formula, space group, system, method, remark, result
CdSiP2, I-42d, Si vacancy, r²SCAN with HSE06 band edges, -, emission FWHM at 300 K for electron capture in charge state +2 0.38 eV
ordered AgInTe1.5S0.5, "C2, No. 5", substitutional Sn on the In site (Sn_In), r²SCAN+rVV10 with HSE06 band edges, -, FWHM at 300 K of the luminescence from hole capture by a centre of charge 0 0.29 eV
Zr(PO4)F, "C2/c, No. 15", "substitutional N on the O site (N_O), at (0.16, 0.01, 0.41), Wyckoff 8f", r²SCAN with HSE06 band edges, -, emission FWHM at 300 K for electron capture in charge state 0 0.87 eV
Sr2YTaO6, "P2_1/c, No. 14", "vacant O site (Va_O), 4e site (0.18, 0.02, 0.27)", r²SCAN with HSE06 band edges, further charges may be stable, FWHM at 300 K of the luminescence from hole capture by a centre of charge +1 0.65 eV
SrGa2O4, "P2_1, No. 4", Ga self-interstitial (Ga_i), r²SCAN with HSE06 band edges, further charges may be stable, FWHM at 300 K of the luminescence from hole capture by a centre of charge +1 0.66 eV
Zn2SnSiP4, I-4, Sb on Sn's site, r²SCAN with HSE06 band edges, -, FWHM at 300 K of the luminescence from hole capture by a centre of charge 0 0.28 eV
K2LiGaF6, "Fm-3m, No. 225", vacant Li site (Va_Li), r²SCAN with HSE06 band edges, further charges may be stable, emission FWHM at 300 K for electron capture in charge state 0 0.99 eV
cubic Mg3N2, -, "substitutional Si on the N site (Si_N), position 8a, x/a = 0, y/b = 0, z/c = 0", r²SCAN with HSE06 band edges, further charges may be stable, FWHM at 300 K of the luminescence from hole capture by a centre of charge -1 0.45 eV
Zn3Mo2O9, "P2_1/m, No. 11", "vacant Zn site (Va_Zn), 2e site (0.1, 0.25, 0.76)", r²SCAN with HSE06 band edges, -, emission FWHM at 300 K for electron capture in charge state -1 0.54 eV
Bi12SnO20, "I23, No. 197", antisite Sn on the Bi sublattice (Sn_Bi), r²SCAN with HSE06 band edges, -, FWHM at 300 K of the luminescence from hole capture by a centre of charge -1 0.56 eV
BaSb2O6, "P-31m, No. 162", Sb self-interstitial (Sb_i), r²SCAN with HSE06 band edges, further charges may be stable, FWHM at 300 K of the luminescence from hole capture by a centre of charge +2 0.66 eV
ordered W0.25Mo0.75S2, "P-6m2, No. 187", "vacant Mo site (Va_Mo), 2h site at (1/3, 2/3, 0.25)", r²SCAN+rVV10 with HSE06 band edges, -, emission FWHM at 300 K for electron capture in charge state -1 0.23 eV
Sr3(BO3)P, "P6_3/mmc, No. 194", vacant O site (Va_O), r²SCAN with HSE06 band edges, -, emission FWHM at 300 K for electron capture in charge state +1 0.65 eV
HfO2, "Pca2_1, No. 29", interstitial Li (Li_i), HSE06, further charges may be stable, FWHM at 300 K of the luminescence from hole capture by a centre of charge 0 0.72 eV
ordered Hf0.5Zr0.5O2, "Cmmm, No. 65", substitutional W on the Zr site (W_Zr), DD-RSH-CAM, -, FWHM at 300 K of the luminescence from hole capture by a centre of charge +1 0.80 eV
SnB2O3F2, "P31m, No. 157", antisite F on the O sublattice (F_O), r²SCAN+rVV10 with HSE06 band edges, further charges may be stable, FWHM at 300 K of the luminescence from hole capture by a centre of charge 0 0.70 eV